Calculated properties

formula  symmetry  method  remark  result
SnGe3O8  Immm  r2SCAN  -  volume of the conventional unit cell 241.2 Å³; number of atoms in the cell 24
Ag4Cs2BrCl5  Amm2  PBEsol  -  volume of the conventional unit cell 717.4 Å³; number of atoms in the cell 24
Fe3O2Br5  C2  r2SCAN+U+rVV10  -  volume of the conventional unit cell (Z = 2) 576.8 Å³
TiS2  P42/mnm  PBEsol  -  volume of the conventional unit cell 113.5 Å³; number of formula units Z 2
Hf2Ge  I4/mcm  r2SCAN  -  volume of the conventional unit cell 230.4 Å³; number of formula units Z 4; volume per atom 19.20 Å³
SnTiF8  Amm2  r2SCAN+rVV10  -  volume of the conventional unit cell (20 atoms) 250.0 Å³
AuKSe2O8  P-1  r2SCAN  doubtful: the cell's symmetry or starting geometry may have kept it from a lower structure  volume of the conventional unit cell (Z = 1) 211.2 Å³; volume per atom 17.60 Å³
Nb3TaTi2  P-1  r2SCAN+D3(BJ)-ATM  -  volume of the conventional unit cell 210.0 Å³; number of atoms in the cell 12
wulfenite (PbMoO4)  I41/a  HSEsol  -  volume of the conventional unit cell (24 atoms) 349.2 Å³
BaMgSiO4  P63  r2SCAN  -  volume of the conventional unit cell (42 atoms) 631.7 Å³
NiRuLaCa  Amm2  LDA  -  volume of the conventional unit cell 171.1 Å³; number of formula units Z 2
Ba2KSbO  P4/mmm  r2SCAN+rVV10  -  volume of the conventional unit cell (5 atoms) 151.2 Å³
RuLa5Te4  I4/m  HSE06  -  volume of the conventional unit cell (20 atoms) 663.2 Å³
Sn2Cd2Sb3N  C2  r2SCAN  -  volume of the conventional unit cell (Z = 2) 460.2 Å³
AlBN2  P-62m  rev-vdW-DF2  -  volume of the conventional unit cell 133.6 Å³; number of atoms in the cell 12
Cd4HgSe5  R3m  Stillinger-Weber (force field)  -  volume of the conventional unit cell (hexagonal axes) 833.3 Å³; number of formula units Z 3
Rh6TiV  P4/mmm  PET-MAD-S 1.6 (machine-learned potential)  -  volume of the conventional unit cell (Z = 1) 109.4 Å³
Cd2Au  I4/mcm  LDA  -  volume of the conventional unit cell (Z = 4) 234.4 Å³
V3Re3Sb2  R32  r2SCAN  -  volume of the conventional unit cell (hexagonal axes, Z = 3) 365.8 Å³
TiTaN  P4/nmm  r2SCAN  -  volume of the conventional unit cell 75.89 Å³; number of formula units Z 2
Al2In2AsSb3  P1  PET-OMAD-S+D3(BJ) (machine-learned potential)  -  volume of the conventional unit cell 232.1 Å³; number of atoms in the cell 8
SnGaZn2Au4La2  C222  PET-MAD-S 1.6 (machine-learned potential)  doubtful: it relaxed to a cell whose proportions differ from the given one's by over 8%  volume of the conventional unit cell 429.2 Å³; number of formula units Z 2
In  Im-3m  AM05  -  volume of the conventional unit cell (2 atoms) 51.52 Å³
SrCaSb4  P-1  PET-OMat-S (machine-learned potential)  -  volume of the conventional unit cell 371.5 Å³; number of formula units Z 2